{"formula": "Ba2CuGe3", "sg": "Fmmm", "xc": "r2SCAN", "remark": "metallic, and in good metals electrons carry most of the heat", "Pugh ratio (K/G)": 1.33, "vl [km/s]": 4.25, "shear wave velocity [km/s]": 2.60, "mean acoustic wave velocity [km/s]": 2.87, "Debye temp. [K]": 286, "κL,min [W/mK]": 0.59}
{"formula": "MoSe2(0001) on ThO2(111)", "xc": "r2SCAN+rVV10", "work of separation [J/m²]": 0.381, "shortest interatomic distance across the interface [Å]": 3.01, "interfacial dipole energy [eV]": 0.114}
{"formula": "monoclinic AgZnGaTe3", "sg": "Cm", "xc": "HSE06 + spin-orbit coupling", "σ/τ (undoped, best-conducting axis, 600 K) [×10¹⁸ per Ω m s]": 0.0015, "σ/τ (undoped, best-conducting axis, 900 K) [×10¹⁸ per Ω m s]": 0.052, "undoped σ/τ along the second-best conducting axis at 600 K [×10¹⁸ per Ω m s]": 0.00069, "undoped σ/τ along the second-best conducting axis at 900 K [×10¹⁸ per Ω m s]": 0.021, "relaxation-time-normalized conductivity at 600 K (undoped, third-highest principal value) [×10¹⁸ per Ω m s]": 0.00046, "relaxation-time-normalized conductivity at 900 K (undoped, third-highest principal value) [×10¹⁸ per Ω m s]": 0.012}
{"formula": "monoclinic LaY3S6", "sg": "P21/m", "case": "V_La^×, La-rich limit", "xc": "r2SCAN", "unrelaxed defect formation energy [eV]": 10.06}
{"formula": "orthorhombic Ta3Ge2Si4", "sg": "C222", "xc": "SevenNet-l3i5 (machine-learned potential)", "Voigt–Reuss–Hill shear modulus [GPa]": 79.14, "VRH-averaged elastic modulus E [GPa]": 203.5, "polycrystalline Poisson's ratio ν (Hill average)": 0.286, "longitudinal wave velocity of the polycrystalline aggregate [km/s]": 5.237, "aggregate shear-wave velocity VS [km/s]": 2.868, "elastic Debye temperature θD [K]": 383.1}
{"formula": "Sc4TiPt5", "sg": "P4/mmm", "xc": "r2SCAN", "volume [A^3/atom]": 17.4}
{"formula": "tetragonal Li2PrDyO2Se2", "sg": "P4mm", "xc": "r2SCAN", "remark": "4f levels left out", "E_above_hull [meV/atom]": 20, "volumetric mass density [g/cm³]": 5.93}
{"formula": "orthorhombic IrNi3", "sg": "Imm2", "xc": "SevenNet-0 (machine-learned potential)", "Voigt–Reuss–Hill shear modulus [GPa]": 72.35, "VRH-averaged elastic modulus E [GPa]": 197.1, "highest phonon frequency at q = 0 for the cell used in the calculation [1/cm]": 270.2, "polycrystalline Poisson's ratio ν (Hill average)": 0.362, "longitudinal wave velocity of the polycrystalline aggregate [km/s]": 5.109, "aggregate shear-wave velocity VS [km/s]": 2.374}
{"formula": "monoclinic MnTeSe4", "sg": "C2/m", "xc": "r2SCAN+rVV10", "mean Mn on-site force constant [N/m]": 140, "mean Te on-site force constant [N/m]": 126, "mean Se on-site force constant [N/m]": 82}
{"formula": "orthorhombic SrNi5Sb2", "sg": "Immm", "xc": "r2SCAN", "volume [A^3/atom]": 16.7}
{"formula": "tetragonal CaAu2InS4", "sg": "I-42m", "xc": "PET-MAD-S 1.6 (machine-learned potential)", "formation enthalpy [eV per atom]": -0.80}
{"formula": "Ta3I7(110) on NbBO4(100)", "xc": "r2SCAN+rVV10", "work of separation [J/m²]": 0.18, "shortest interatomic distance across the interface [Å]": 2.81, "interfacial dipole energy [eV]": -0.44}
{"formula": "ScPd on diamond(001)", "xc": "r2SCAN with HSE06 band edges", "remark": "this method failed its lab check", "Schottky barrier height for electrons [eV]": 4.33, "Schottky barrier height for holes [eV]": 0.97}
{"formula": "monoclinic GaAl4P4As", "sg": "Cm", "case": "Al_P^× (site 2 of 4), supercell size: 30 atoms", "xc": "mBEEF", "remark": "doubtful: the cell isn't fully relaxed", "M_tot per cell [μ_B]": 2, "maximum local spin moment [μ_B]": 0.181}
{"formula": "monoclinic Ag2SiSe3", "sg": "Cc", "case": "p-type conduction", "xc": "r2SCAN + spin-orbit coupling", "(PF/τ)_max (300 K) [×10¹⁰ W/(m K² s)]": 15, "(PF/τ)_max (600 K) [×10¹⁰ W/(m K² s)]": 20, "(PF/τ)_max (900 K) [×10¹⁰ W/(m K² s)]": 21}
{"formula": "orthorhombic MgNiGeO4", "sg": "Imma", "xc": "r2SCAN+U+rVV10", "theoretical smallest direct band-gap energy Eg,dir [eV]": 3.08, "theoretical band-gap energy (incl. SOC) [eV]": 3.08}
{"formula": "trigonal NiZrTeO6", "sg": "P-31c", "xc": "r2SCAN+U shifted to the HSE06 gap", "optical absorption edge at 1 μm⁻¹ (direct transitions only) [eV]": 4.62, "theoretical excess of the optical onset over the energy gap [eV]": 0.32, "optical absorption edge at 10 μm⁻¹ (direct transitions only) [eV]": 5.15, "direct-transition absorption coefficient α(589 nm) [per μm]": 0.00, "ideal solar cell efficiency for a 0.5 μm thick absorber with direct absorption only [%]": 0.0}
{"formula": "Na3SbO4", "sg": "P2/c", "case": "at 600 K", "xc": "r2SCAN", "phonon frequency at 50% of cumulative κ_lat (grain size 100 nm) [1/cm]": 75, "phonon frequency at 90% of cumulative κ_lat (grain size 100 nm) [1/cm]": 493}
{"formula": "monoclinic SrGa2O4", "sg": "P21/c", "xc": "r2SCAN", "shear modulus [GPa]": 37.8, "elastic modulus [GPa]": 98.4, "ν": 0.30, "volumetric mass density [g/cm³]": 4.81, "bulk modulus under hydrostatic loading [GPa]": 81.8, "universal anisotropy index A^U": 0.23}
{"formula": "orthorhombic TlAgS", "sg": "Pnma", "xc": "r2SCAN", "stiffness coefficient c11 [GPa]": 29.8, "stiffness coefficient c12 [GPa]": 26.0, "stiffness coefficient c13 [GPa]": 27.6, "stiffness coefficient c22 [GPa]": 79.0, "stiffness coefficient c23 [GPa]": 39.7, "stiffness coefficient c33 [GPa]": 46.1}
{"formula": "amorphous 53.9Al2O3–20Ta2O5–26.1MgO (mol%)", "xc": "r2SCAN+rVV10", "remark": "a learned potential made the glass", "gravimetric density [g/cm³]": 4.774, "Young's modulus E [GPa]": 132.461, "average cation coordination number": 4.907, "avg. bond length [Å]": 1.892, "formation energy per atom [eV per atom]": -3.136}
{"formula": "LaGeNbO6", "sg": "P-31c", "xc": "PBEsol", "remark": "without LO-TO splitting", "top zone-centre optical mode [1/cm]": 723}
{"formula": "D03 Fe3Co", "sg": "Fm-3m", "xc": "r2SCAN", "CIELAB lightness": 80, "colour parameter a*": -1, "b*": 2, "C*ab": 2}
{"formula": "Sn2As2Te5", "sg": "P-3m1", "xc": "r2SCAN+rVV10", "remark": "without LO-TO splitting", "top zone-centre optical mode [1/cm]": 181}